Computed values

Formula & Space group & Case & Method & Remark & Result \\
\hline
trigonal silver fulminate (AgNCO) & R-3 & - & DFT-LDA & doubtful: it includes the strain energy of another functional's geometry & ΔH$_{f}$ 0.3 eV per atom \\
ordered Ba$_{0.75}$Sr$_{0.25}$Ag & Pmm2 & - & DFT (r2SCAN) & - & unscreened Drude ħω_p 3.32 eV; minimum unscreened plasma energy over polarizations 2.50 eV; first (lowest) plasmon energy 7.54 eV; plasmonic quality factor −ε$_{1}$/ε$_{2}$ at 633 nm 0.57; solar absorptance of an opaque sample 41 %; daylight transmission at 10 nm thickness 46 % \\
Cu$_2$Si$_2$Sm & #139 & - & DFT (r2SCAN) & - & elastic shear modulus 80.7 GPa; tensile modulus 199 GPa; Poisson's coefficient ν 0.23; mass density 6.92 g cm⁻³; K 123 GPa; universal anisotropic index 0.16 \\
YCu$_{4}$In$_{6}$ & I-42m & - & DFT (r2SCAN) & - & cell volume per atom 20 Å^3/atom \\
(111)-oriented Cu3Au-type PtCu$_{3}$ surface & - & 6.4 Å thick film & DFT (r2SCAN) & - & specific surface energy 1.6 J m-2 \\
LiMgGaO$_{3}$ & Imm2 & - & DFT (PBEsol) & - & lowest zone-centre optic mode frequency (negative when imaginary) 217.0 cm⁻¹; ⟨ε$_{∞}$⟩ 3.717; lattice thermal conductivity at 300 K, averaged over x, y and z 13.03 W/m-K; mean phonon thermal conductivity κ$_{ph}$ at 300 K, excluding phonon-isotope scattering 13.16 W/m-K; polarization-averaged long-wavelength refractive index 1.928 \\
FeB-type HfSi & - & XPS Si 2p signal, reference: silicon, in space group 227 & DFT (r2SCAN) & - & core-electron binding energy (CEBE) measured from the Fermi level 98.96 eV; shift in binding energy 0.17 eV; initial-state contribution to the core-level shift 0.35 eV; screening correction to the initial-state core-level shift -0.19 eV \\
Ca$_{2}$Ni$_{6}$P$_{3}$ & P-62m & - & DFT (r2SCAN) & - & electric field gradient V$_{zz}$ at Ca 0.77 ×10²¹ V/m²; Ca-site field-gradient asymmetry parameter 0.00; magnitude of the Ca quadrupole coupling constant 0.762 MHz; highest nuclear quadrupole resonance frequency of calcium 0.163 MHz; electric field gradient V$_{zz}$ at P -0.59 ×10²¹ V/m²; P-site field-gradient asymmetry parameter 0.30 \\
interface of β-AlGaO$_{3}$ with β-(Al$_{0.75}$Ga$_{0.25}$)$_{2}$O$_{3}$, coherently strained to (001)-oriented β-Al$_{0.5}$Ga$_{1.5}$O$_{3}$ & - & - & a dielectric-dependent hybrid+SOC & this method failed a lab check: barrier for holes & valence band offset ΔE$_{v}$ (positive if lower in β-(Al0.75Ga0.25)2O3) 0.213 eV \\
PuGe3 & Pm-3m & - & DFT (r2SCAN) & - & elastic shear modulus 47 GPa \\
m-ZrO$_{2}$ & - & substitutional gallium impurity at the zirconium site complexed with a substitutional strontium impurity at the zirconium site & hybrid DFT (HSE06) & the host may rearrange around Ga_Zr–Sr_Zr(0); the host may rearrange around Ga_Zr(+2); the host may rearrange around Sr_Zr(+2) & binding energy (Fermi level at the host's own trapped hole's level, positive means attraction) 0.53 eV \\
CuCN & R3m & - & GW (G0W0@r2SCAN) & - & computed bandgap energy 4.5 eV \\
Ca$_{3}$CuAg$_{2}$ & Pnma & - & DFT (r2SCAN) & - & ω$_{p}$ 2.54 eV; rms Fermi velocity ⟨v_F²⟩^(1/2) 4.19 ×10⁵ m/s; resistivity–mean free path product (ρλ) 34.9 ×10⁻¹⁶ Ω m²; lowest plasma frequency ω$_{p}$ 1.76 eV; largest principal plasma frequency 3.55 eV; ρλ product along the best axis 19.6 ×10⁻¹⁶ Ω m² \\
CsI$_{2}$ & I4/mmm & - & r2SCAN+rVV10 & - & energy separation between the two highest valence bands 0.10 eV \\
BaMg$_{2}$Sb$_{2}$ & P-3m1 & substitutional nickel impurity at the magnesium site & r2SCAN+rVV10 with HSE06 band edges & - & ZPL position for hole capture by a center of charge -1 0.81 eV; relaxation energy E$_{rel}$ (hole capture, initial charge -1) 0.15 eV; emission peak energy for radiative hole capture in charge state -1 0.67 eV; full width at half maximum of the emission band at 300 K for hole capture at charge -1 0.20 eV \\
CSe$_{2}$ & P4$_{2}$/mnm & P41212 before optimization & SevenNet-0 (machine-learned potential) & doubtful: it includes the strain energy of another functional's geometry & total-energy difference E − E_P42/mnm 2.16 meV per atom \\
Cs$_{2}$Ni$_{3}$Se$_{4}$ & Fmmm & - & r2SCAN+rVV10 & - & average frequency weighted by the Cs partial VDOS 64 cm⁻¹; average frequency weighted by the Ni partial VDOS 197 cm⁻¹; average frequency weighted by the Se partial VDOS 157 cm⁻¹ \\
CsLiCu2Cl4 & I222 & - & r2SCAN+rVV10 shifted to the HSE06 gap & - & direct absorption onset at α = 1 μm⁻¹ 4.89 eV; computed blueshift of the absorption onset from the bandgap 0.92 eV; direct absorption onset at α = 10 μm⁻¹ 5.12 eV; 589 nm absorption coefficient due to k-conserving transitions 0.00 per μm; photovoltaic efficiency limit of a 0.5 μm film from direct optical transitions 0.0 % \\
Pnnm CaCl2(100) on P63/mmc MoSe2(0001) & - & - & r2SCAN+rVV10 & - & interfacial work of separation 0.134 J m-2; shortest nearest-neighbor distance across the interface 3.36 angstrom; interface dipole Δ 0.206 eV \\
ordered CeOI$_{0.75}$Br$_{0.25}$ & P4mm & - & r2SCAN+rVV10 & - & cell volume per atom 24 Å^3/atom \\
R-3m Ca2AsI(10-14) on F-43m GaSb(110) & - & - & r2SCAN+rVV10 & - & interfacial work of separation 0.58 J m-2; shortest nearest-neighbor distance across the interface 2.55 angstrom; interface dipole Δ -1.14 eV \\
Co$_{2}$CuSn & P4/mmm & - & rVV10 & - & electronic DOS in a window of about ±0.4 eV centered on the Fermi energy 1.076 states/eV per atom; electron spin polarization in an energy window around E$_{F}$ -50.46 %; maximum atom-resolved spin moment 0.621 Bohr magnetons \\
ScNbO$_{4}$ & C2/c & - & DFT (r2SCAN) & - & density-of-states mass of conduction electrons 3.6 m₀; N$_{c}$ at 300 K 1.7e+20 cm^-3; CB1–CB2 separation 0.00 eV; effective mass (holes) 3.0 m₀; effective hole mass for density of states calculations 6.6 m₀; N$_{v}$ at 300 K 4.3e+20 cm^-3 \\
Y$_{2}$MnO$_{4}$(AsO$_{4}$) & I-4m2 & (100)-oriented surface, 2 O termination above Y$_{2}$MnO$_{4}$As & r2SCAN+U & - & atom-projected moment m of the Mn atoms closest to the surface 1.52 Bohr magnetons \\
Ca$_{2}$PdPt$_{3}$Zn$_{4}$ & P-4m2 & - & DFT (r2SCAN) & - & first-neighbor distance r(Pt–Zn) 2.45 angstrom; first-neighbor distance r(Pd–Zn) 2.51 angstrom; first-neighbor distance r(Ca–Zn) 3.18 angstrom \\
cubic perovskite BaSnO$_{3}$ & - & oxygen self-interstitial & r2SCAN with HSE06 band edges & - & number of unpaired electrons (q = +1) 1; number of unpaired electrons (q = 0) 0.00 \\
Ca$_{6}$Ag$_{5}$Al & Immm & - & DFT (r2SCAN) & - & optical dielectric constant (real part, 633 nm) -5.3; dielectric loss factor ε″ at 633 nm wavelength 6.4 \\
Ca$_{3}$Al$_{4}$Si$_{6}$ & P-3m1 & - & DFT (r2SCAN) & - & average interband contribution to Im(ε) in the 800–2500 nm range 6.3 \\
Mg$_{2}$RuIrP$_{2}$ & Ibam & - & DFT (r2SCAN) & - & electric field gradient V$_{zz}$ at Mg -1.95 ×10²¹ V/m²; Mg-site field-gradient asymmetry parameter 0.01; magnitude of the Mg quadrupole coupling constant 9.37 MHz; highest nuclear quadrupole resonance frequency of magnesium 2.81 MHz; Ru-site field-gradient asymmetry parameter 0.87 \\
MgSi$_{0.125}$Ge$_{0.875}$P$_{2}$ & I-42d & random substitutional alloy & DFT (r2SCAN) & - & cell volume per atom 22 Å^3/atom \\
HfVZn$_{4}$ & F-43m & - & DFT (r2SCAN) & - & Hf 5d partial density of states at the Fermi level per eV per Hf atom 0.57; V 3d partial density of states at the Fermi level per eV per V atom 0.89; Zn 3d partial density of states at the Fermi level per eV per Zn atom 0.010 \\
Sb2Te3 & R-3c & -2% uniaxial strain along [1-100] & hybrid DFT (HSE06) & - & computed E$_{g}$ (direct) 1.115 eV; energy difference ΔE with respect to the unstrained lattice -33.40 meV per atom; uniaxial stress (+ tensile, − compressive) 0.408 GPa \\